compound, symmetry, theory, remark, result
RuWO5, No. 107, HSE06, doubtful, conventional cell volume (14 atoms) 235.1 Å³
ZrNi2Sn, No. 194, PBEsol, -, conventional cell volume (Z = 2) 124.5 Å³
VPd6Al, P4/mmm, r²SCAN, -, unit-cell volume (8 atoms) 115.9 Å³
C14H11IN2S, No. 2, r²SCAN+rVV10, -, unit cell volume (58 atoms) 640.3 Å³
In3Al2GaSb6, No. 12, r²SCAN, -, volume of the unit cell (Z = 2) 620.6 Å³
LiZnPTe3Se, No. 1, PET-OMAD-S (machine-learned potential), "doubtful: the cells may differ in a second way, such as a distortion that only some of them made, so their differences needn't come from the stated change", conventional cell volume (Z = 1) 199.1 Å³
NiO, No. 131, PET-OMAD-S (machine-learned potential), -, volume of the unit cell 38.08 Å³; number of atoms in the cell 4
Hf4In3AlC2, No. 187, r²SCAN+rVV10, -, unit cell volume 187.4 Å³; number of formula units Z 1
Cs3Sb2Te3, R3, r²SCAN+rVV10, -, unit cell volume (hexagonal axes) 2267 Å³; number of formula units Z 6
Hf7AlC2N2, No. 25, PBEsol, -, unit cell volume (12 atoms) 180.2 Å³
Y3In2N5, No. 166, PET-OMat-S (machine-learned potential), -, conventional cell volume (hexagonal axes) 421.3 Å³; number of formula units Z 3
HfTiSn2, No. 123, r²SCAN+rVV10, -, unit cell volume 81.71 Å³; number of formula units Z 1
Ge, No. 206, PBEsol, -, cell volume (16 atoms) 335.4 Å³
Mg4CdZnS6, No. 10, r²SCAN, -, cell volume (12 atoms) 214.6 Å³
Rh2AuGe, No. 123, HSE06, -, unit cell volume (Z = 1) 58.81 Å³
Ag2Nb3TeSe6, Amm2, r²SCAN, -, cell volume V 538.1 Å³; number of atoms in the cell 24; volume per atom 22.42 Å³
Nb3Al4, No. 139, PBEsol, -, cell volume V (Z = 2) 233.2 Å³
skutterudite RhSb3, -, PBEsol, -, unit cell volume 790.9 Å³; number of formula units Z 8
ZrSn2S4Se2, No. 12, rev-vdW-DF2, -, conventional cell volume 432.0 Å³; number of atoms in the cell 18
BaCa2Ir, No. 63, r²SCAN+rVV10, -, conventional cell volume (16 atoms) 522.9 Å³
Co2ZnB2, No. 65, r²SCAN+rVV10, -, conventional cell volume (10 atoms) 89.30 Å³; volume per atom 8.930 Å³
PtSi, No. 186, PBE, -, volume of the conventional unit cell 78.18 Å³; number of formula units Z 2
MgAgSb, F-43m, r²SCAN, -, unit-cell volume 276.1 Å³; number of atoms in the cell 12
LiAgNpCl6, P-31c, r²SCAN+rVV10, -, unit cell volume (Z = 2) 438.8 Å³; volume per atom 24.38 Å³
Ba2MgPd3Sn4, No. 115, r²SCAN, -, unit-cell volume (Z = 1) 253.7 Å³
Na, P63/mmc, r²SCAN, -, cell volume V (2 atoms) 75.35 Å³
SnCdGe2N4, No. 8, PET-MAD-S 1.6 (machine-learned potential), -, cell volume V 217.3 Å³; number of atoms in the cell 16
BaCa6, No. 148, HSE06, -, "unit cell volume (hexagonal axes, 21 atoms) 987.4 Å³"
AlGaTe2, No. 129, PBEsol, -, unit cell volume (8 atoms) 194.5 Å³
MgNiTh2N4, Pmm2, r²SCAN, -, unit cell volume 120.3 Å³; number of formula units Z 1
In2GaAl2P2As3, No. 6, PET-OMAD-S (machine-learned potential), -, cell volume V 476.2 Å³; number of atoms in the cell 20; volume per atom 23.81 Å³
YLuCl2Br4, No. 5, SevenNet-l3i5+D3(BJ) (machine-learned potential), -, unit cell volume (16 atoms) 518.0 Å³